We ran r²SCAN+rVV10 on tetragonal CsPb2Cl5 (space group I4/mcm) and found that its cell volume V is 947.5 Å³ and its number of atoms in the cell is 32.

We ran GGA-PBEsol on Ta2Nb2Ru5Co (space group P-1) (remark: doubtful: it relaxed to a cell whose proportions differ from the given one's by over 8%) and found that its cell volume V is 295.6 Å³, its number of formula units Z is 2 and its volume per atom is 14.78 Å³.

When hexagonal P₄O₁₀ is calculated with LAK, the unit cell volume (hexagonal axes, 84 atoms) is 1144 Å³.

We ran vdW-DF on Na2CaSnBr6 (space group R3) and found that its volume of the conventional unit cell (hexagonal axes) is 1025 Å³, its number of atoms in the cell is 30 and its volume per atom is 34.17 Å³.